First-principles data

r²SCAN+rVV10 predicts that non-crystalline ZnO-Al$_2$O$_3$-In$_2$O$_3$ (molar ratio 69.3:15.7:15) (remark: a learned potential made the glass) has a harmonic heat capacity at 100 K of 0.216 kJ/(kg K), a harmonic heat capacity at 150 K of 0.313 kJ/(kg K), a harmonic heat capacity at 200 K of 0.388 kJ/(kg K), a harmonic heat capacity at 250 K of 0.445 kJ/(kg K), a harmonic heat capacity at 300 K of 0.486 kJ/(kg K) and a harmonic heat capacity at 400 K of 0.540 kJ/(kg K). r²SCAN+rVV10 gives non-crystalline Te$_{42}$Ge$_{40}$Se$_{18}$ (remark: a learned potential made the glass) a harmonic heat capacity at 500 K of 0.254 kJ/(kg K) and a harmonic heat capacity at 600 K of 0.255 kJ/(kg K). r²SCAN+rVV10 predicts that non-crystalline In$_2$O$_3$-Ga$_2$O$_3$-ZnO (38.7 mol% ZnO and 22.6 mol% Ga$_2$O$_3$, balance In$_2$O$_3$) (remark: a learned potential made the glass) has a harmonic heat capacity at 100 K of 0.188 kJ/(kg K), a harmonic heat capacity at 150 K of 0.271 kJ/(kg K), a harmonic heat capacity at 200 K of 0.334 kJ/(kg K), a harmonic heat capacity at 250 K of 0.380 kJ/(kg K), a harmonic heat capacity at 300 K of 0.414 kJ/(kg K) and a harmonic heat capacity at 400 K of 0.455 kJ/(kg K). r²SCAN gives a-Fe$_{59}$B$_{27}$Nb$_{14}$ (remark: a learned potential made the glass) a harmonic heat capacity at 500 K of 0.473 kJ/(kg K) and a harmonic heat capacity at 600 K of 0.483 kJ/(kg K). r²SCAN+rVV10 gives non-crystalline Al$_2$O$_3$-ZrO$_2$ (molar ratio 72.4:27.6) (remark: a learned potential made the glass) a harmonic heat capacity at 100 K of 0.201 kJ/(kg K), a harmonic heat capacity at 150 K of 0.354 kJ/(kg K), a harmonic heat capacity at 200 K of 0.488 kJ/(kg K), a harmonic heat capacity at 250 K of 0.597 kJ/(kg K), a harmonic heat capacity at 300 K of 0.683 kJ/(kg K) and a harmonic heat capacity at 400 K of 0.799 kJ/(kg K). r²SCAN+rVV10 gives amorphous InGaZnO4 (remark: a learned potential made the glass) a harmonic heat capacity at 100 K of 0.198 kJ/(kg K), a harmonic heat capacity at 150 K of 0.284 kJ/(kg K), a harmonic heat capacity at 200 K of 0.350 kJ/(kg K), a harmonic heat capacity at 250 K of 0.399 kJ/(kg K), a harmonic heat capacity at 300 K of 0.434 kJ/(kg K) and a harmonic heat capacity at 400 K of 0.478 kJ/(kg K). r²SCAN+rVV10 gives non-crystalline WO$_3$-PbO-TeO$_2$ (molar ratio 40:22:38) (remark: a learned potential made the glass) a harmonic heat capacity at 500 K of 0.348 kJ/(kg K) and a harmonic heat capacity at 600 K of 0.360 kJ/(kg K). r²SCAN+rVV10 gives non-crystalline HfO$_2$-Ta$_2$O$_5$-SiO$_2$ (molar ratio 43.1:19.8:37.1) (remark: a learned potential made the glass) a harmonic heat capacity at 100 K of 0.139 kJ/(kg K), a harmonic heat capacity at 150 K of 0.205 kJ/(kg K), a harmonic heat capacity at 200 K of 0.257 kJ/(kg K), a harmonic heat capacity at 250 K of 0.298 kJ/(kg K), a harmonic heat capacity at 300 K of 0.330 kJ/(kg K) and a harmonic heat capacity at 400 K of 0.375 kJ/(kg K). r²SCAN+rVV10 predicts that non-crystalline ZrO$_2$-Ta$_2$O$_5$ (molar ratio 94.2:5.8) (remark: a learned potential made the glass) has a harmonic heat capacity at 500 K of 0.507 kJ/(kg K) and a harmonic heat capacity at 600 K of 0.524 kJ/(kg K). r²SCAN+rVV10 gives non-crystalline Se$_{59}$Sb$_{41}$ (remark: a learned potential made the glass) a harmonic heat capacity at 100 K of 0.200 kJ/(kg K), a harmonic heat capacity at 150 K of 0.228 kJ/(kg K), a harmonic heat capacity at 200 K of 0.240 kJ/(kg K), a harmonic heat capacity at 250 K of 0.246 kJ/(kg K), a harmonic heat capacity at 300 K of 0.250 kJ/(kg K) and a harmonic heat capacity at 400 K of 0.254 kJ/(kg K). r²SCAN+rVV10 predicts that non-crystalline Se$_{65}$Sb$_{35}$ has a harmonic heat capacity at 100 K of 0.204 kJ/(kg K), a harmonic heat capacity at 150 K of 0.233 kJ/(kg K), a harmonic heat capacity at 200 K of 0.246 kJ/(kg K), a harmonic heat capacity at 250 K of 0.253 kJ/(kg K), a harmonic heat capacity at 300 K of 0.256 kJ/(kg K) and a harmonic heat capacity at 400 K of 0.260 kJ/(kg K). r²SCAN+rVV10 gives non-crystalline SiO$_2$-B$_2$O$_3$-GeO$_2$ (molar ratio 72.9:10.5:16.6) (remark: a learned potential made the glass; the cells have voids) a harmonic heat capacity at 100 K of 0.264 kJ/(kg K), a harmonic heat capacity at 150 K of 0.400 kJ/(kg K), a harmonic heat capacity at 200 K of 0.514 kJ/(kg K), a harmonic heat capacity at 250 K of 0.611 kJ/(kg K), a harmonic heat capacity at 300 K of 0.692 kJ/(kg K) and a harmonic heat capacity at 400 K of 0.819 kJ/(kg K). r²SCAN+rVV10 predicts that non-crystalline ZrO$_2$-TiO$_2$ (molar ratio 51:49) (remark: a learned potential made the glass) has a harmonic heat capacity at 500 K of 0.649 kJ/(kg K) and a harmonic heat capacity at 600 K of 0.673 kJ/(kg K). r²SCAN+rVV10 gives amorphous Hf66Zr34 oxide (remark: a learned potential made the glass) a harmonic heat capacity at 100 K of 0.129 kJ/(kg K), a harmonic heat capacity at 150 K of 0.195 kJ/(kg K), a harmonic heat capacity at 200 K of 0.247 kJ/(kg K), a harmonic heat capacity at 250 K of 0.286 kJ/(kg K), a harmonic heat capacity at 300 K of 0.314 kJ/(kg K) and a harmonic heat capacity at 400 K of 0.350 kJ/(kg K). r²SCAN+rVV10 predicts that non-crystalline (TeO$_2$)$_{0.7}$(WO$_3$)$_{0.19}$(Na$_2$O)$_{0.07}$(Nb$_2$O$_5$)$_{0.04}$ (remark: a learned potential made the glass) has a harmonic heat capacity at 100 K of 0.183 kJ/(kg K), a harmonic heat capacity at 150 K of 0.255 kJ/(kg K), a harmonic heat capacity at 200 K of 0.308 kJ/(kg K), a harmonic heat capacity at 250 K of 0.348 kJ/(kg K), a harmonic heat capacity at 300 K of 0.377 kJ/(kg K) and a harmonic heat capacity at 400 K of 0.415 kJ/(kg K). r²SCAN+rVV10 predicts that non-crystalline C$_{18}$H$_{16}$N$_{21}$Si$_{45}$ (2.093 g/cc) (remark: a learned potential made the glass) has a harmonic heat capacity at 100 K of 0.202 kJ/(kg K), a harmonic heat capacity at 150 K of 0.370 kJ/(kg K), a harmonic heat capacity at 200 K of 0.526 kJ/(kg K), a harmonic heat capacity at 250 K of 0.663 kJ/(kg K), a harmonic heat capacity at 300 K of 0.778 kJ/(kg K) and a harmonic heat capacity at 400 K of 0.946 kJ/(kg K).